{"formula": "TiW(100) [bcc (100)] deposited on hafnium disulfide (0001)", "xc": "r2SCAN+rVV10 with HSE06 band edges", "remark": "this method failed a lab check: a barrier's change between two metals on one substrate", "Schottky barrier Φn [eV]": 0.27, "Schottky barrier Φp [eV]": 1.58}
{"formula": "Ta₄AlC₃(0001) deposited on iron borate (0001)", "xc": "r2SCAN+rVV10 with HSE06 band edges", "remark": "this method failed a lab check: a barrier's change between two metals on one substrate", "Schottky barrier Φn [eV]": 0.99, "Schottky barrier Φp [eV]": 2.74}
{"formula": "InGaP₂(001)/scandium trialuminide interface", "xc": "r2SCAN with HSE06 band edges", "remark": "this method failed its lab check", "Schottky barrier Φn [eV]": 0.73, "Schottky barrier Φp [eV]": 1.01}
{"formula": "TiRu(110) deposited on germanium difluoride (011)", "xc": "r2SCAN+rVV10 with HSE06 band edges", "remark": "this method failed a lab check: a barrier's change between two metals on one substrate", "Schottky barrier Φn [eV]": 2.32, "Schottky barrier Φp [eV]": 2.82}
{"formula": "chromium(100) deposited on rhombohedral germanium telluride (11-20)", "xc": "r2SCAN+rVV10 with HSE06 band edges", "remark": "this method failed a lab check: a barrier's change between two metals on one substrate", "Schottky barrier Φn [eV]": 0.753}
{"formula": "VTc(111) deposited on cubic hafnium oxide (111)", "xc": "r2SCAN+rVV10 with HSE06 band edges", "remark": "this method failed a lab check: a barrier's change between two metals on one substrate", "Schottky barrier Φn [eV]": 1.82, "Schottky barrier Φp [eV]": 3.61}
{"formula": "ruthenium(10-11) deposited on BaCu₂O₂(112)", "xc": "r2SCAN+rVV10 with HSE06 band edges", "remark": "this method failed a lab check: a barrier's change between two metals on one substrate", "Schottky barrier Φn [eV]": 0.93, "Schottky barrier Φp [eV]": 1.65}
{"formula": "AlGaN₂(0001)/hafnium carbide interface", "xc": "r2SCAN with HSE06 band edges", "remark": "this method failed its lab check", "Schottky barrier Φn [eV]": 3.09, "Schottky barrier Φp [eV]": 1.09}
{"formula": "single-layer h-BN on a platinum(111) electrode", "xc": "r2SCAN+rVV10 with HSE06 band edges", "Schottky barrier Φn [eV]": 3.921, "Schottky barrier Φp [eV]": 1.70}
{"formula": "strontium(001)/lanthanum scandate (100) interface", "xc": "r2SCAN+rVV10 with HSE06 band edges", "Schottky barrier Φn [eV]": 1.27}
{"formula": "I41/amd YSi2(103) on I41/amd ZrSiO4(110)", "xc": "r2SCAN+rVV10 with HSE06 band edges", "remark": "this method failed a lab check: a barrier's change between two metals on one substrate", "Schottky barrier Φn [eV]": 1.79, "Schottky barrier Φp [eV]": 4.70}
{"formula": "titanium trialuminide (112) deposited on lanthanum hafnate (110)", "xc": "r2SCAN+rVV10 with HSE06 band edges", "remark": "this method failed a lab check: a barrier's change between two metals on one substrate", "Schottky barrier Φn [eV]": 2.06, "Schottky barrier Φp [eV]": 3.85}
{"formula": "silicon(100)/titanium monosilicide interface, with segregated Sn", "xc": "r2SCAN with HSE06 band edges", "remark": "this method failed its lab check", "Schottky barrier Φn [eV]": 0.46, "Schottky barrier Φp [eV]": 0.66}
{"formula": "germanium(100)/Hf₅Ge₃ interface", "xc": "r2SCAN with HSE06 band edges", "Schottky barrier Φn [eV]": 0.75, "Schottky barrier Φp [eV]": -0.10}
{"formula": "Ru₂Si(001) deposited on ilmenite-type calcium stannate (10-14)", "xc": "r2SCAN+rVV10 with HSE06 band edges", "remark": "this method failed a lab check: a barrier's change between two metals on one substrate", "Schottky barrier Φn [eV]": 0.75, "Schottky barrier Φp [eV]": 4.06}
{"formula": "gold(001)/polar orthorhombic hafnia-structured hafnium oxide (110) interface", "xc": "r2SCAN+rVV10 with HSE06 band edges", "Schottky barrier Φn [eV]": 3.31, "experiment": "Au on HfO2: Schottky barrier for electrons = 3.7 eV (film, internal photoemission)"}
{"formula": "Zr2Ag on GaN(10-10)", "xc": "r2SCAN with HSE06 band edges", "remark": "this method failed its lab check", "Schottky barrier Φn [eV]": 0.84, "Schottky barrier Φp [eV]": 2.31}
{"formula": "Cr3Ge on 3C-SiC(001)", "xc": "r2SCAN with HSE06 band edges", "remark": "this method failed its lab check", "Schottky barrier Φn [eV]": 0.07, "Schottky barrier Φp [eV]": 2.15}
{"formula": "a-Zr₀.₆Y₀.₄O₁.₈ on single-layer molybdenum disulfide", "xc": "r2SCAN with hybrid band edges", "remark": "a learned potential made the glass; this method failed its lab check", "conduction-band offset (Zr₀.₆Y₀.₄O₁.₈ minus MoS₂) [eV]": 2.706, "valence-band offset (MoS₂ minus Zr₀.₆Y₀.₄O₁.₈) [eV]": 0.896}
{"formula": "titanium diboride (0001) deposited on hexagonal cadmium sulfide (0001)A, coincidence cell 3", "xc": "r2SCAN+rVV10 with HSE06 band edges", "remark": "this method failed a lab check: a barrier's change between two metals on one substrate", "Schottky barrier Φn [eV]": -0.0470, "Schottky barrier Φp [eV]": 2.24}
{"formula": "TmAu(100) deposited on zinc metastannate (11-20)", "xc": "r2SCAN+rVV10 with HSE06 band edges", "remark": "this method failed a lab check: a barrier's change between two metals on one substrate; 4f levels left out", "Schottky barrier Φn [eV]": -0.669, "Schottky barrier Φp [eV]": 3.81}
{"formula": "Sn(100) on Li2SiO3(100) (lithium metasilicate structure)", "xc": "r2SCAN+rVV10 with HSE06 band edges", "Schottky barrier Φn [eV]": 3.77}
{"formula": "N substituting for Si at the MoSi₂(110)/Si(001) interface", "case": "impurity sheet density 1.12×10¹⁴ cm⁻²", "xc": "DFT (r2SCAN)", "remark": "another sort of site lies lower; an idealized interface; this method failed its lab check", "electron Schottky barrier height [eV]": 0.60, "Schottky barrier height for holes [eV]": 0.18}
{"formula": "monolayer PdSe2 on TiS2", "xc": "r2SCAN+rVV10 with HSE06 band edges", "remark": "this method failed a lab check: a barrier's change between two contacts, against spectra", "Schottky barrier Φn [eV]": 1.761, "Schottky barrier Φp [eV]": 0.484}
{"formula": "Fm-3m Pd(100) on Pnma GeSe(100)", "xc": "r2SCAN+rVV10 with HSE06 band edges", "remark": "this method failed a lab check: a barrier's change between two metals on one substrate", "Schottky barrier Φn [eV]": 0.589, "Schottky barrier Φp [eV]": 0.742}
{"formula": "P63/mmc AuSn(10-11) on P213 RuSi(100)", "xc": "r2SCAN+rVV10 with HSE06 band edges", "remark": "this method failed a lab check: a barrier's change between two metals on one substrate", "Schottky barrier Φn [eV]": 0.43}
{"formula": "zirconium tritelluride (10-1) deposited on hexagonal molybdenum ditelluride (0001)", "xc": "r2SCAN+rVV10 with HSE06 band edges", "remark": "this method failed a lab check: a barrier's change between two metals on one substrate", "Schottky barrier Φn [eV]": 0.534, "Schottky barrier Φp [eV]": 0.675}
{"formula": "Mo₂GaC(0001) deposited on lanthanum yttrium oxide (110)", "xc": "r2SCAN+rVV10 with HSE06 band edges", "remark": "this method failed a lab check: a barrier's change between two metals on one substrate", "Schottky barrier Φn [eV]": 3.03, "Schottky barrier Φp [eV]": 3.33}
{"formula": "Ti₃AlN(110) deposited on RbYS₂(10-14)", "xc": "r2SCAN+rVV10 with HSE06 band edges", "remark": "this method failed a lab check: a barrier's change between two metals on one substrate", "Schottky barrier Φn [eV]": 0.677, "Schottky barrier Φp [eV]": 2.54}
{"formula": "TiAl on InP(110)", "xc": "r2SCAN with HSE06 band edges", "remark": "this method failed a lab check: a barrier's change between two contacts on one III–V crystal; this method failed a lab check: a barrier's change between two nitrides or other such compounds on Si or Ge", "Schottky barrier Φn [eV]": 0.24, "Schottky barrier Φp [eV]": 1.09}
{"formula": "InAlP₂(110)/VPt interface", "xc": "r2SCAN with HSE06 band edges", "remark": "this method failed its lab check", "Schottky barrier Φn [eV]": 1.28, "Schottky barrier Φp [eV]": 0.96}
{"formula": "H in an interstitial site at the interface between NiSi(101) and the Si(111) substrate", "case": "impurity sheet density 1.95×10¹⁴ cm⁻²", "xc": "hybrid DFT (HSE06)", "remark": "an idealized interface; the same calculation in r2SCAN failed its lab check", "electron Schottky barrier height [eV]": 0.82, "Schottky barrier height for holes [eV]": 0.34}